Simulation summary

When ZnInON in Pca21, orthorhombic is calculated with DFT-r2SCAN, the electron Frohlich coupling is 0.279, the electron polaron binding is 19 meV, the electron polaron mass is 0.089 m_e, the hole Frohlich coupling is 1.22 and the hole polaron binding is 83 meV.
We ran r2SCAN+rVV10 on Ba4GeSb4 in P-43n (temperature: 300) and found that its lattice thermal conductivity along c at 300 K by the Boltzmann equation in r2SCAN is 1.29 W/(m K).
When Sr3MgIrO6 in R-3c is calculated with DFT-r2SCAN, the field gradient Vzz (Sr) is 4.14 ×10²¹ V/m², the field gradient's asymmetry (Sr) is 0.17, the quadrupole coupling size (Sr) is 30.5 MHz, the highest NQR line (Sr) is 5.08 MHz, the field gradient Vzz (Mg) is -1.55 ×10²¹ V/m² and the field gradient's asymmetry (Mg) is 0.21.
We ran DFT-r2SCAN on Y3Mg2Au3Sn in Amm2 and found that its unscreened plasma energy of free electrons is 3.19 eV, its least unscreened plasma energy over polarisations is 2.40 eV, its lowest plasmon is 12.52 eV, its plasmonic quality −ε1/ε2 at 633 nm is 0.20, its sunlight absorbed by an opaque piece is 43 % and its daylight through a 10 nm film is 26 %.